Task: estimate the PBEsol result for WFe6Ir in P4/mmm.
Answer: conventional cell volume 96.11 Å³ and number of formula units Z 1

Task: estimate the r2SCAN+U result for FeTi2VO6 in P1.
Answer: conventional cell volume 105.7 Å³ and number of atoms in the cell 10

Task: estimate the HSE06 result for CsHSb2MoO9 in P2_1/c (remark: doubtful: the cell isn't fully relaxed).
Answer: conventional cell volume 927.3 Å³, number of formula units Z 4 and volume per atom 16.56 Å³

Q: What does PBEsol give for In3Al2BAs6 in Cm?
A: The conventional cell volume is 568.2 Å³, the number of formula units Z is 2 and the volume per atom is 23.68 Å³.

Task: estimate the r2SCAN result for La2MgCu4Si3 in P-4m2.
Answer: conventional cell volume (Z = 1) 178.0 Å³

Q: What does PBEsol give for ScLaRu2Sn2 in P4mm?
A: The conventional cell volume (Z = 1) is 135.9 Å³ and the volume per atom is 22.65 Å³.

Task: estimate the BEEF-vdW result for ScGa3 in Fm-3m.
Answer: conventional cell volume (Z = 4) 307.9 Å³

Task: estimate the r2SCAN+SOC result for Y3Au2 in Cmmm.
Answer: conventional cell volume (10 atoms) 265.6 Å³

Q: What does PET-MAD-S 1.6 (machine-learned potential) give for WNbC in P-3m1?
A: The conventional cell volume is 79.40 Å³ and the number of formula units Z is 2.

Task: estimate the r2SCAN result for Sc3Cu2Ga in P4/mmm.
Answer: conventional cell volume (Z = 1) 105.3 Å³

Q: What does PET-OMAD-S (machine-learned potential) give for MoSi2 in Cmcm?
A: The conventional cell volume is 160.8 Å³ and the number of atoms in the cell is 12.

Q: What does r2SCAN+D3(BJ) give for CuAgHgGeS3Te in P1?
A: The conventional cell volume (8 atoms) is 183.6 Å³.

Task: estimate the r2SCAN result for Mn5CuGe2 in Amm2.
Answer: conventional cell volume (16 atoms) 212.0 Å³ and volume per atom 13.25 Å³

Q: What does PBEsol give for SrPd2In in Pmmn?
A: The conventional cell volume is 185.3 Å³, the number of formula units Z is 2 and the volume per atom is 23.16 Å³.

Task: estimate the r2SCAN result for Ti2CoRuPt2Al2 in C222.
Answer: conventional cell volume (Z = 2) 226.9 Å³

Q: What does HSE06 give for LiTaO3 in R-3c?
A: The conventional cell volume (hexagonal axes) is 317.1 Å³ and the number of formula units Z is 6.

Q: What does PBEsol give for NiCuAl in P3m1?
A: The conventional cell volume (3 atoms) is 36.19 Å³.

Q: What does PBE+U give for Ni2Te3O8 in C2/c?
A: The conventional cell volume (52 atoms) is 766.5 Å³.

Task: estimate the HSE06 result for Ca2IrH5 in I4mm.
Answer: conventional cell volume (16 atoms) 189.1 Å³

Q: What does HSE06 give for BaLu2SnO6 in R3?
A: The conventional cell volume (hexagonal axes, Z = 3) is 427.5 Å³.

Task: estimate the r2SCAN result for AcCuZnP2 in P3m1.
Answer: conventional cell volume (Z = 1) 102.8 Å³ and volume per atom 20.55 Å³

Q: What does r2SCAN give for CaAl2O4 in P6322?
A: The conventional cell volume is 186.1 Å³ and the number of atoms in the cell is 14.

Task: estimate the r2SCAN result for NaAgMgSiTe4 in I-4.
Answer: conventional cell volume (Z = 2) 526.1 Å³

Q: What does SevenNet-0 (machine-learned potential) give for NaAgTe in P6_3/mmc?
A: The conventional cell volume is 165.0 Å³ and the number of formula units Z is 2.

Q: What does r2SCAN+rVV10 give for HfNI in R-3m?
A: The conventional cell volume (hexagonal axes, Z = 6) is 370.1 Å³ and the volume per atom is 20.56 Å³.

Task: estimate the LDA result for SnGeSeTe in Pm.
Answer: conventional cell volume 204.9 Å³, number of formula units Z 2 and volume per atom 25.62 Å³

Task: estimate the r2SCAN result for MgZr2N3 in I4/mmm.
Answer: conventional cell volume (Z = 2) 139.0 Å³

Task: estimate the LDA result for kesterite Ag2ZnSiSe4.
Answer: conventional cell volume 367.0 Å³ and number of atoms in the cell 16

Task: estimate the r2SCANh result for Ga19Sn5IrO40 in Cm.
Answer: conventional cell volume 1495 Å³ and number of formula units Z 2

Task: estimate the r2SCAN+rVV10 result for wurtzite GaP in P63mc.
Answer: conventional cell volume (4 atoms) 80.36 Å³ and volume per atom 20.09 Å³

Task: estimate the PBEsol result for Ta3V3Si2Ge in P-6.
Answer: conventional cell volume 130.8 Å³ and number of formula units Z 1

Task: estimate the LDA result for Ga2Al2N3Sb in Cm.
Answer: conventional cell volume 237.0 Å³ and number of formula units Z 2